First-principles data

At the DFT (PBEsol) level, GaAl2As2Sb (space group No. 8) shows a volume of the unit cell (Z = 2) of 296.7 Å³.
According to MACE-MPA-0+D3(BJ) (machine-learned potential), Sc4In2GaAlN8 (space group No. 8) has a volume of the unit cell of 351.9 Å³ and a number of atoms in the cell of 32.
At the PET-OMat-S (machine-learned potential) level, Sr3BrCl5 (space group Amm2) shows a volume of the unit cell (18 atoms) of 512.1 Å³ and a volume per atom of 28.45 Å³.
At the r²SCAN+rVV10 level, L12 Ni3Ge (space group No. 221) shows a volume of the unit cell of 43.64 Å³ and a number of formula units Z of 1.
At the r²SCAN+rVV10 level, Ti5S6 (space group P-3m1) shows a volume of the unit cell (Z = 1) of 177.1 Å³.
At the DFT (PBE) level, chalcopyrite copper indium telluride shows a volume of the unit cell (Z = 4) of 500.5 Å³.
According to r2SCAN meta-GGA, KMn2AsS (space group No. 62) has a volume of the unit cell (20 atoms) of 445.0 Å³.
At the r²SCAN+rVV10 level, Hg3I (space group No. 43) shows a volume of the unit cell (Z = 8) of 998.7 Å³.
According to SevenNet-0 (machine-learned potential), SrCaTi2O6 (space group No. 121) has a volume of the unit cell of 237.6 Å³, a number of formula units Z of 2 and a volume per atom of 11.88 Å³.
At the PET-OMat-S (machine-learned potential) level, triclinic strontium magnesium molybdate shows a volume of the unit cell (10 atoms) of 126.8 Å³.
According to DFT (PBE), CsKAgGaF6 (space group F-43m) has a volume of the unit cell of 689.1 Å³ and a number of atoms in the cell of 40.
According to HSE06 hybrid DFT, Co3Al4 (space group No. 139) has a volume of the unit cell of 179.6 Å³, a number of formula units Z of 2 and a volume per atom of 12.83 Å³.
According to r2SCAN meta-GGA, C4H4N8 (space group No. 14) has a volume of the unit cell of 349.8 Å³ and a number of formula units Z of 2.
According to PET-MAD-S 1.6 (machine-learned potential), AgBiSe (space group Pnma) has a volume of the unit cell of 366.2 Å³ and a number of formula units Z of 4.
At the HSE06 hybrid DFT level, Cd5ZnTe3SSe2 (space group No. 8) shows a volume of the unit cell (24 atoms) of 728.3 Å³ and a volume per atom of 30.34 Å³.
At the DFT (PBEsol) level, Li3TaSSe3 (space group No. 160) shows a volume of the unit cell (hexagonal axes, 24 atoms) of 700.8 Å³ and a volume per atom of 29.20 Å³.
At the r²SCAN+rVV10 level, SiPOF5 (space group P21/m) shows a volume of the unit cell of 249.6 Å³ and a number of formula units Z of 2.
At the DFT (PBE) level, CoOsO4 (space group No. 82) shows a volume of the unit cell of 238.1 Å³ and a number of formula units Z of 2.
According to r²SCAN+U, LiNi2F6 (space group No. 146) has a volume of the unit cell (hexagonal axes, 27 atoms) of 287.6 Å³.
At the r2SCAN meta-GGA level, wakefieldite (yttrium orthovanadate) shows a volume of the unit cell (Z = 4) of 320.1 Å³.
According to DFT (PBEsol), HfAu5Ag2 (space group No. 69) has a volume of the unit cell (32 atoms) of 551.3 Å³.
According to HSE06 hybrid DFT, LuPaO4 (space group No. 141) has a volume of the unit cell (24 atoms) of 299.3 Å³.
According to SCAN, indium monotelluride-II has a volume of the unit cell of 240.3 Å³ and a number of formula units Z of 4.
At the optB88-vdW level, InAl3STe5 (space group Cm) shows a volume of the unit cell (20 atoms) of 622.4 Å³ and a volume per atom of 31.12 Å³.
At the EAM (force field) level, AgCu3 (space group No. 59) shows a volume of the unit cell (Z = 2) of 108.6 Å³ and a volume per atom of 13.58 Å³.
At the r2SCAN meta-GGA level, CsMgAuTe2 (space group No. 67) shows a volume of the unit cell of 728.2 Å³, a number of formula units Z of 4 and a volume per atom of 36.41 Å³.
According to MACE-MPA-0 (machine-learned potential), Zn4HgS4Te (space group No. 8) has a volume of the unit cell of 456.9 Å³ and a number of formula units Z of 2.
At the r²SCAN+rVV10 level, Cs3Gd2Cl9 (space group R-3c) shows a volume of the unit cell (hexagonal axes, Z = 6) of 2654 Å³.
According to HISS, Ca2HfZrSb4 (space group P2/m) has a volume of the unit cell of 224.8 Å³ and a number of formula units Z of 1.
At the SevenNet-l3i5 (machine-learned potential) level, Sn3Si (space group No. 51) shows a volume of the unit cell of 252.8 Å³, a number of formula units Z of 2 and a volume per atom of 31.59 Å³.
At the SCAN+rVV10 level, ScGaS3 (space group No. 11) shows a volume of the unit cell of 225.7 Å³ and a number of formula units Z of 2.
According to r²SCAN+rVV10, HgBe4Se5 (space group No. 36) has a volume of the unit cell of 759.6 Å³ and a number of formula units Z of 4.